First-principles data

Q: What does DFT-LDA give for Ca2Au3InGa4 (P-4m2)?
A: The electronic density of states near the Fermi level (within about 0.4 eV) is 0.408 states/eV per atom.

Q: What does r²SCAN give for Fr2LiRh3F12 (R-3m)?
A: The energy above hull (E_hull) is 0.0 meV/atom, the volumetric mass density is 5.81 g cm⁻³ and the E_form (SOC) is -2.282 eV per atom.

Task: estimate the r²SCAN result for ZrHg2In (P4/mmm).
Answer: Zr 4d electron count per atom (filled states) 3.5, occupied Zr 4d band centre relative to EF -1.72 eV, Hg 5d electron count per atom (filled states) 9.9, occupied Hg 5d band centre relative to EF -7.75 eV, In 5s electron count per atom (filled states) 1.4 and occupied In 5s band centre relative to EF -5.84 eV

Q: What does r²SCAN give for Na2IrH5 (Pnma)?
A: The Ir 5d electron count per atom (filled states) is 8.2, the band center ε_5d − E_VBM of occupied Ir states is -1.29 eV, the H 1s electron count per atom (filled states) is 1.3 and the band center ε_1s − E_VBM of occupied H states is -2.97 eV.

Task: estimate the r²SCAN result for Lu3Ru2Pd (P4/mmm).
Answer: unscreened free-carrier plasma energy ħω_p 4.68 eV, lowest principal unscreened plasma frequency 4.47 eV, ħω of the lowest plasmon 11.75 eV, Q_LSP (−ε′/ε″) at 633 nm 0.33, total solar absorptance of an opaque surface 41 % and visible light transmittance of a 10 nm film 37 %

Task: estimate the HSE06+SOC result for electrons in RbH2PO2 (Pnma).
Answer: Seebeck coefficient (1e+18 cm⁻³ doping, 900 K) -726 uV/K, Seebeck coefficient (1e+19 cm⁻³ doping, 900 K) -528 uV/K, Seebeck coefficient (1e+20 cm⁻³ doping, 900 K) -331 uV/K and Seebeck coefficient (1e+21 cm⁻³ doping, 900 K) -146 uV/K

Task: estimate the r²SCAN result for YZr2N3 (I4/mmm).
Answer: worst-axis resistivity scaling figure of merit ρ0 × λ 15.3 ×10⁻¹⁶ Ω m²

Q: What does r²SCAN give for MgZrMn4 (F-43m)?
A: The Zr 4d contribution to N(EF) in states per eV per Zr atom is 0.99 and the Mn 3d contribution to N(EF) in states per eV per Mn atom is 0.54.